Simulation summary

Q: What does r2SCAN meta-GGA give for SrGe₂Sb₂ (R3̄m)?
A: The atomic volume is 28.6 Å³ per atom.

Q: What does r2SCAN+rVV10 with HSE06 band edges give for the rhombohedral NaLuS₂ (0001)/monoclinic Bi₂Se₃O₁₀ (110) heterojunction, fit 2?
A: The valence-band offset (film minus the substrate) is 2.49 eV and the conduction-band offset (film minus the substrate) is 1.05 eV.

Task: estimate the r2SCAN+rVV10 result for Hg₃NpSe₂Cl₆ (C2/m).
Answer: ΔE_hull 37 meV/atom, atomisation energy per atom 2.92 eV atom⁻¹, density ρ 5.90 g/cm3 and formation energy with SOC -1.218 eV atom⁻¹

Q: What does r2SCAN+rVV10 with HSE06 band edges give for a H interstitial defect in Ge₄Se₉ (Pca2₁) (at the allowed chemical potentials that minimize its formation energy)?
A: The formation energy E_f of the defect with charge +1 for a Fermi level at the top of the valence band is 0.28 eV, the formation energy E_f of the defect with charge 0 for a Fermi level at the top of the valence band is 2.01 eV and the formation energy E_f of the defect with charge -1 for a Fermi level at the top of the valence band is 3.04 eV.

Q: What does r2SCAN meta-GGA give for Zr₈N₇ (Fm3̄m)?
A: The logarithmic average phonon frequency ω_log in r2SCAN is 28.9 meV, the defect-free London length λL with the r2SCAN functional is 69 nm, the ξ0 (clean limit) is 38 nm, the relative spread of the superconducting gap Δk across the Fermi surface in r2SCAN is 53 % and the λ⟨ω²⟩ (r2SCAN) is 990 meV².

Task: estimate the r2SCAN+rVV10 result for La₄SbAs₂Se (P2/m).
Answer: interband imaginary permittivity ε″ at 3 eV 7.9 and interband imaginary permittivity ε″ at 5 eV 7.6

Task: estimate the r2SCAN meta-GGA result for Ag₂Au₈Al (C2/m).
Answer: density of states at the Fermi level 0.27 per eV per atom

Task: estimate the r2SCAN+rVV10 result for LaBiSe (I4/mmm).
Answer: occupied Bi 6p band center relative to the Fermi level -2.51 eV, Se 4p electron count per atom (filled states) 4.6 and occupied Se 4p band center relative to the Fermi level -2.97 eV

Task: estimate the r2SCAN meta-GGA result for La₈RhIn₂ (C2/m).
Answer: interband imaginary permittivity ε″ at 0.5 eV 70, interband imaginary permittivity ε″ at 0.75 eV 53, interband imaginary permittivity ε″ at 1 eV 42, interband imaginary permittivity ε″ at 1.25 eV 36, interband imaginary permittivity ε″ at 1.5 eV 33 and interband imaginary permittivity ε″ at 2 eV 24

Q: What does r2SCAN+rVV10 give for BS₂F₃ (C2/c)?
A: The minimum B–F interatomic distance is 1.31 Å and the smallest sulfur–sulfur separation d_min is 1.97 Å.

Q: What does DFT-LDA give for Ga₄VO₈ (C2/m)?
A: The maximum atom-resolved spin moment is 0.953 μ_B.

Task: estimate the r2SCAN meta-GGA result for NdOsH5 (Cmcm).
Answer: electron m* (∥ c) 0.31 m0, electron mass parallel to the b-axis 1.7 m0 and electron effective mass me* along the a direction 4.2 m0

Task: estimate the PBEsol+DMFT at 600 K, paramagnetic result for BaMnSnS₄ (Fdd2).
Answer: largest equal-time local moment along one axis in DMFT 4.78 μ_B, maximum persistent local magnetic moment along one axis in the paramagnetic state (DMFT) 4.76 μ_B and DMFT band gap in the paramagnetic phase 2.52 eV
Experimentally, it has a band gap of 1.9 eV (orthorhombic).

Task: estimate the r2SCAN with spin–orbit coupling result for MgHg₃Se₄ (P4̄3m) (remark: The undoped crystal's own electrons and holes change the coefficient by 10 μV/K or more up to 10¹⁸ per cm³ at 300 K, up to 10¹⁹ at 600 K and up to 10²⁰ at 900 K, and the second set's often at heavier doping and lower temperature too. Those values, of which some even have their sign reversed, hang on the gap, and on giving electrons and holes the same relaxation time. r2SCAN usually makes a gap too narrow. HSE06 gives these bands a gap of 0.65 eV).
Answer: Seebeck coefficient at zero doping and 300 K with 1/τ(E) ∝ DOS(E) -307 μV K⁻¹, Seebeck coefficient at zero doping and 600 K with 1/τ(E) ∝ DOS(E) -138 μV K⁻¹ and Seebeck coefficient at zero doping and 900 K with 1/τ(E) ∝ DOS(E) -93 μV K⁻¹

Q: What does r2SCAN meta-GGA give for Ba₂Pd₄In₃Bi (P4̄m2)?
A: The interband imaginary permittivity ε″ at 3 eV is 6.3 and the interband imaginary permittivity ε″ at 5 eV is 5.0.

Task: estimate the r2SCAN meta-GGA result for Rh₂NiSb (I4/mmm).
Answer: Vzz(Rh) 2.96 ×10²¹ V/m², ηQ(Rh) 0.11, Vzz(Ni) -2.69 ×10²¹ V/m², ηQ(Ni) 0.50, absolute value of the nuclear quadrupole coupling constant of nickel 10.5 MHz and highest NQR transition frequency for Ni 5.48 MHz